r²SCAN+rVV10 gives a-Ge–Sb–Se (20 at.% Ge, 26 at.% Sb and 54 at.% Se) (remark: a learned potential made the glass) a harmonic c$_{V}$ at 500 K of 0.276 J/(g K) and a harmonic c$_{V}$ at 600 K of 0.278 J/(g K). r²SCAN gives InTaRh$_{2}$ (P4/mmm, #123) an interband ε$_{2}$ at 0.5 eV of 35, an interband ε$_{2}$ at 0.75 eV of 32, an interband ε$_{2}$ at 1 eV of 27, an interband ε$_{2}$ at 1.25 eV of 28, an interband ε$_{2}$ at 1.5 eV of 30 and an interband ε$_{2}$ at 2 eV of 20. r²SCAN+rVV10 predicts that a hexagonal Ti (0001)/cubic V$_{3}$Sb (100) junction, fit 3 has a work of interfacial separation of 4.40 J m⁻², a minimum interfacial distance of 2.13 Å and a work function of Ti minus that of V$_{3}$Sb of 1.41 eV. dielectric-dependent PBE0 gives amorphous Si0.7Y0.3O1.59N0.18 on GaN (remark: a learned potential made the glass) a computed E$_{g}$,ins of 7.33 eV. HSEsol predicts that V$_{4}$Ag$_{11}$KO$_{16}$ (Pbca, #61) has a lattice parameter a of 10.325 Å, a b of 16.640 Å and a lattice parameter c of 10.562 Å. r²SCAN+rVV10 gives Y$_{2}$(CO$_{3}$)$_{2}$(C$_{2}$O$_{4}$)·2H$_{2}$O (Cmcm, #63) an E$_{form}$ of -1.95 eV per atom. r²SCAN+U predicts that Co2(OH)3Cl (C2/m) (at 300 K) has a lattice contribution to the thermal conductivity of 4.4 W/m-K, an isotopically pure lattice thermal conductivity of 4.4 W/m-K, a phonon thermal conductivity κ$_{ph}$ in grains of size 100 nm of 3.3 W/m-K, a lattice heat diffusivity of 1.8 mm²/s and a heat capacity at constant volume (C$_{v}$) of 2.47 MJ/(m³ K). r²SCAN+rVV10 gives GaZn$_{2}$F$_{8}$ (P$\bar{1}$, #2) a cell volume per atom of 11.6 Å^3/atom.